{"compound": "Sr8BiZr7O24", "space_group": "P-1", "method": "r2SCAN0", "unit cell volume (Z = 1) [Å³]": 554.4, "volume per atom [Å³]": 13.86}
{"compound": "MgSiN2", "space_group": "R-3m", "method": "AM05", "volume of the unit cell (hexagonal axes) [Å³]": 102.7, "number of formula units Z": 3, "volume per atom [Å³]": 8.559}
{"compound": "FeGe53", "space_group": "F-43m", "method": "DFT (r2SCAN)", "volume of the conventional unit cell (Z = 4) [Å³]": 4933}
{"compound": "CeB6", "space_group": "Pm-3m", "method": "MACE-MPA-0 (machine-learned potential)", "volume of the conventional unit cell (7 atoms) [Å³]": 69.84}
{"compound": "Al2RuCo", "space_group": "P4/mmm", "method": "DFT (PBEsol)", "cell volume V [Å³]": 49.18, "number of atoms in the cell": 4}
{"compound": "AgLaSn", "space_group": "P63/mmc", "method": "SevenNet-0 (machine-learned potential)", "conventional cell volume (6 atoms) [Å³]": 164.6}
{"compound": "Li4SeO5", "space_group": "C2/c", "method": "hybrid DFT (HSE06)", "unit cell volume (40 atoms) [Å³]": 385.9}
{"compound": "Ge2MgSSe2", "space_group": "P-3m1", "method": "DFT (PBEsol)", "cell volume V (6 atoms) [Å³]": 123.0}
{"compound": "Cd8SeS3Te4", "space_group": "Pm", "method": "DFT (PBEsol)", "cell volume V [Å³]": 475.7, "number of formula units Z": 1}
{"compound": "Cs2NaYCl6", "space_group": "Fm-3m", "method": "LAK", "volume of the conventional unit cell (Z = 4) [Å³]": 1221}
{"compound": "Al3InN4", "space_group": "C2/m", "method": "DFT (PBEsol)", "unit cell volume (32 atoms) [Å³]": 353.8}
{"compound": "Sc6AsSe3", "space_group": "P21/m", "method": "DFT (r2SCAN)", "cell volume (20 atoms) [Å³]": 430.8}
{"compound": "Sr2Sc2Bi2S", "space_group": "I4/mmm", "method": "PET-MAD-S 1.6 (machine-learned potential)", "volume of the conventional unit cell (Z = 2) [Å³]": 413.0}
{"compound": "GaCu2La", "space_group": "R-3m", "method": "DFT (r2SCAN)", "volume of the conventional unit cell (hexagonal axes) [Å³]": 233.6, "number of atoms in the cell": 12}
{"compound": "WZ InAs", "method": "DFT (PBEsol)", "volume of the unit cell [Å³]": 113.0, "number of formula units Z": 2}
{"compound": "AlCuBe2Te4", "space_group": "I-42m", "method": "PET-OMat-S (machine-learned potential)", "unit cell volume (16 atoms) [Å³]": 405.0, "volume per atom [Å³]": 25.31}